CrHfSe4 (C2/m, no. 12) was studied in r2SCAN+rVV10, where its energy above the convex hull equals 71 meV per atom, its atomization energy per atom equals 4.59 eV atom⁻¹, its DOS(EF) equals 0.44 per eV per atom, its band-structure Sommerfeld coefficient γ_band equals 6.18 mJ/(mol K²), its mass per unit volume equals 6.52 g/cm³ and its formation energy with SOC equals -1.057 eV atom⁻¹. YbS2Cl2 (P-1, no. 2) was studied in r2SCAN+rVV10, where its energy above the convex hull equals 90 meV per atom, its atomization energy per atom equals 3.80 eV atom⁻¹, its DOS(EF) equals 0.99 per eV per atom, its band-structure Sommerfeld coefficient γ_band equals 11.65 mJ/(mol K²), its mass per unit volume equals 4.19 g/cm³ and its formation energy with SOC equals -1.595 eV atom⁻¹. SrNiH4 (Cmcm, no. 63) was studied in r2SCAN meta-GGA, where its energy above the convex hull equals 12 meV per atom, its atomization energy per atom equals 3.06 eV atom⁻¹, its DOS(EF) equals 0.02 per eV per atom, its band-structure Sommerfeld coefficient γ_band equals 0.30 mJ/(mol K²) and its mass per unit volume equals 4.26 g/cm³. Within r2SCAN meta-GGA, HoMo6Se8 (R-3, no. 148) is found to have an energy above the convex hull of 19 meV per atom, a DOS(EF) of 0.50 per eV per atom, a band-structure Sommerfeld coefficient γ_band of 17.7 mJ/(mol K²) and a mass per unit volume of 7.42 g/cm³. La6PdGa2 (P-62m, no. 189) was studied in r2SCAN meta-GGA, where its energy above the convex hull equals 25 meV per atom, its atomization energy per atom equals 4.21 eV atom⁻¹, its DOS(EF) equals 0.65 per eV per atom, its band-structure Sommerfeld coefficient γ_band equals 13.86 mJ/(mol K²) and its mass per unit volume equals 6.70 g/cm³. Ni3PtCu3 (P63/m, no. 176) was studied in r2SCAN meta-GGA, where its energy above the convex hull equals 79 meV per atom, its atomization energy per atom equals 4.49 eV atom⁻¹, its DOS(EF) equals 0.83 per eV per atom, its band-structure Sommerfeld coefficient γ_band equals 13.72 mJ/(mol K²), its mass per unit volume equals 11.39 g/cm³ and its formation energy with SOC equals -0.013 eV atom⁻¹. FeCo (P4mm, no. 99) was studied in r2SCAN meta-GGA, where its energy above the convex hull equals 45 meV per atom, its atomization energy per atom equals 4.87 eV atom⁻¹, its DOS(EF) equals 0.43 per eV per atom, its band-structure Sommerfeld coefficient γ_band equals 2.04 mJ/(mol K²) and its mass per unit volume equals 8.35 g/cm³. Experimentally, FeCo (phase not stated) has a density of 8.3 g/cm³ (Permendur, nominal 50% Co). ThCo2Sn2 (P4/nmm, no. 129) was studied in r2SCAN meta-GGA, where its energy above the convex hull equals 89 meV per atom, its atomization energy per atom equals 4.64 eV atom⁻¹, its DOS(EF) equals 0.57 per eV per atom, its band-structure Sommerfeld coefficient γ_band equals 6.75 mJ/(mol K²), its mass per unit volume equals 9.79 g/cm³ and its formation energy with SOC equals -0.261 eV atom⁻¹. Within r2SCAN+rVV10, Pt3Bi4Te2 (P31m) is found to have an energy above the convex hull of 27 meV per atom, an atomization energy per atom of 4.04 eV atom⁻¹, a DOS(EF) of 0.38 per eV per atom, a band-structure Sommerfeld coefficient γ_band of 8.01 mJ/(mol K²), a mass per unit volume of 11.77 g/cm³ and a formation energy with SOC of -0.275 eV atom⁻¹. Within r2SCAN meta-GGA, La2Cu4AlSn3 (P-4m2, no. 115) is found to have an energy above the convex hull of 13 meV per atom, an atomization energy per atom of 4.19 eV atom⁻¹, a DOS(EF) of 0.39 per eV per atom, a band-structure Sommerfeld coefficient γ_band of 9.2 mJ/(mol K²), a mass per unit volume of 7.36 g/cm³ and a formation energy with SOC of -0.506 eV atom⁻¹. Within r2SCAN meta-GGA, VAu8Al2 (Cm) is found to have an energy above the convex hull of 73 meV per atom, an atomization energy per atom of 3.72 eV atom⁻¹, a DOS(EF) of 0.34 per eV per atom, a band-structure Sommerfeld coefficient γ_band of 8.9 mJ/(mol K²), a mass per unit volume of 14.59 g/cm³ and a formation energy with SOC of -0.170 eV atom⁻¹. Within r2SCAN meta-GGA, V5Cr4Ni (P4/mmm, no. 123) is found to have an energy above the convex hull of 55 meV per atom, an atomization energy per atom of 4.21 eV atom⁻¹, a DOS(EF) of 0.82 per eV per atom, a band-structure Sommerfeld coefficient γ_band of 19.3 mJ/(mol K²) and a mass per unit volume of 6.87 g/cm³.